Computed values

## HfSiC$_2$ in P6$_3$mc
PBEsol results
unit cell volume (8 atoms): 103.6 Å³

## LaCu2Au in P4/mmm
vdW-DF3-opt1 results
unit cell volume: 78.44 Å³
number of atoms in the cell: 4

## In in I4/mmm
PBE+D3(BJ) results
unit cell volume: 52.16 Å³
number of atoms in the cell: 2

## Mn$_3$Co$_3$Ni$_2$ in P4mm
MEAM (force field) results
unit cell volume: 91.86 Å³
number of formula units Z: 1

## Ti5In4Al in P4/mmm
r2SCAN results
unit cell volume: 185.3 Å³
number of formula units Z: 1

## NbWS$_3$Se in P3m1
rev-vdW-DF2 results
unit cell volume: 115.2 Å³
number of atoms in the cell: 6

## ScCl$_3$ in R$\bar{3}$
r2SCAN+D3(BJ) results
unit cell volume (hexagonal axes, Z = 6): 612.8 Å³

## rock-salt SnS
r2SCAN results
unit cell volume (8 atoms): 195.8 Å³

## AuGaGeSe4 in I-4
r2SCAN+rVV10 results
unit cell volume: 341.7 Å³
number of formula units Z: 2
volume per atom: 24.41 Å³

## LiBe6 in P-6m2
r2SCAN results
unit cell volume: 61.25 Å³
number of atoms in the cell: 7
volume per atom: 8.750 Å³

## Y$_2$STeH$_2$ in P$\bar{3}$m1
PBEsol results
unit cell volume (Z = 1): 99.17 Å³

## Ra$_3$Pb in P6$_3$/mmc
PBE results
unit cell volume (8 atoms): 407.8 Å³

## BiNbO$_4$ in Cmmm
PBEsol results
unit cell volume: 168.1 Å³
number of formula units Z: 2
volume per atom: 14.01 Å³

## Sr$_2$Pt$_4$AuSn$_3$ in P$\bar{4}$m2
r2SCAN results
unit cell volume (10 atoms): 227.8 Å³

## Si$_5$C$_3$ in Pm
MEAM (force field) results
unit cell volume (Z = 1): 101.0 Å³
volume per atom: 12.62 Å³

## TlGaSSe in P$\bar{6}$m2
PET-OMat-S+D3(BJ) (machine-learned potential) results
unit cell volume: 207.5 Å³
number of atoms in the cell: 8
volume per atom: 25.93 Å³

## AgCuSiS3 in P21
r2SCANh results
unit cell volume (12 atoms): 232.0 Å³
volume per atom: 19.33 Å³

## CrMoF$_6$ in R$\bar{3}$
r2SCAN+U results
unit cell volume (hexagonal axes): 308.6 Å³
number of atoms in the cell: 24

## Co$_3$Pd$_4$B$_3$ in P6$_3$mc
r2SCAN results
unit cell volume (Z = 2): 219.8 Å³

## MoOCl$_3$ in P4$_2$/mnm
r2SCAN+rVV10 results
unit cell volume: 429.8 Å³
number of formula units Z: 4

## KFe2O4 in R-3
r2SCAN results
unit cell volume (hexagonal axes): 622.9 Å³
number of atoms in the cell: 42

## BaAs$_2$Sb in C2/m
HISS results
unit cell volume (Z = 4): 490.3 Å³

## Sn$_2$TiSiO$_8$ in Cmm2
SevenNet-0 (machine-learned potential) results
unit cell volume (24 atoms): 261.6 Å³

## diamond cubic Si in Fd$\bar{3}$m
PBEsol results
unit cell volume: 160.4 Å³
number of atoms in the cell: 8